Calculated properties

| Formula | Space group | Case | Theory | Result |
|---|---|---|---|---|
| In4AuNi | No. 123 | - | HSE06 hybrid DFT | mean density of states in a window of roughly ±0.2 eV centred on EF 0.283 states/eV per atom |
| Ga3Cr | No. 139 | on the lattice of CrAl3 | r2SCAN meta-GGA | mean density of states in a window of roughly ±0.2 eV centred on EF 0.313 states/eV per atom; spin polarization near the Fermi level -7.29 %; max. atomic spin moment ms 2.946 μ_B |
| CoZr3Ge2(0 0 1) | No. 62 | 10.4 Å film | DFT (PBEsol) | mean density of states in a window of roughly ±0.2 eV centred on EF 0.827 states/eV per atom |
| PtSnVS6 | No. 8 | - | vdW-DF-cx | mean density of states in a window of roughly ±0.2 eV centred on EF 0.447 states/eV per atom; spin polarization near the Fermi level 88.90 %; max. atomic spin moment ms 1.179 μ_B |